Simulation summary

Calculations on Ba2AlIn3Se4Te4 in Pm, monoclinic with hybrid DFT (HSE06) (remark: doubtful: it includes the strain energy of another functional's geometry) yield a BaAl2Se2Te2–BaIn2Se2Te2 mixing energy (Cccm endmembers as reference) of 4.721 meV per atom.
Calculations on C12H22Br2MgN10O6 in P-1 with r²SCAN+rVV10 yield a C24 of 1.8 GPa, a C25 of -0.2 GPa, a C26 of 13.5 GPa, a C34 of -2.0 GPa, a C35 of 3.2 GPa and a C36 of -1.7 GPa.
With DFT (r2SCAN), we obtain for HfZr4Rh in C2/m an electric field gradient Vzz at Hf of -5.01 ×10²¹ V/m², an electric field gradient asymmetry η at the hafnium nucleus of 0.67, an abs(CQ) for Hf of 408 MHz, a highest nuclear quadrupole resonance frequency of hafnium of 83.3 MHz, an electric field gradient Vzz at Rh of 6.76 ×10²¹ V/m² and an electric field gradient asymmetry η at the rhodium nucleus of 0.06.
With DFT (r2SCAN), we obtain for zinc-blende BP an orientation-averaged linear expansion coefficient α(300 K) of 3.1 ×10⁻⁶ K⁻¹, a mean coefficient of linear thermal expansion from 300 to 1000 K of 5.1 ×10⁻⁶ K⁻¹, a direction-averaged linear thermal expansivity at 300 K from a full quasi-harmonic calculation of 3.2 ×10⁻⁶ K⁻¹, a Gruneisen constant at 300 K of 0.76, a thermal pressure coefficient γV at 300 K of 1.6 MPa/K and a relative volume increase due to zero-point motion of 0.87 % of volume. In experiments on it, the linear thermal expansion coefficient is 3.65 10⁻⁶/K (zincblende).
Calculations on Tl2AlF5 in Cmcm, orthorhombic with DFT (r2SCAN) yield a high-frequency relative permittivity of 2.64, an ionic part of the relative permittivity of 16.9, an optical refractive index of 1.62, an optical birefringence of 0.082, a reflectance R (hν < Eg) of 0.056 and an electronic polarizability of 12.2 Å³ per formula unit.
Calculations on Ga2VPO8 in P-4 (1 + 1 superlattice) with SevenNet-l3i5+D3(BJ) (machine-learned potential) yield a G_VRH of 14.01 GPa, an isotropic Young's modulus in the Voigt–Reuss–Hill (VRH) scheme of 33.14 GPa, a Poisson's ratio from the Hill-averaged bulk and shear moduli of 0.182, an isotropic aggregate VP of 3.480 km s⁻¹, a vt (polycrystal) of 2.169 km s⁻¹ and a Debye temperature from elastic constants of 281.1 K.
Calculations on LaY2In3Te6 in C2/m, monoclinic with r²SCAN+rVV10 yield an E_above_hull of 53 meV per atom, a cohesive energy Ec of 4.16 eV per atom, a mass per unit volume of 5.75 g/cm^3 and a formation enthalpy with spin-orbit coupling of -1.155 eV per atom.
Calculations on the 193Ir Mössbauer spectrum of SrIr2Al5 in Immm, orthorhombic with DFT (r2SCAN) yield an isomer shift (IS) at the Ir site relative to Ir metal of 1.32 mm/s.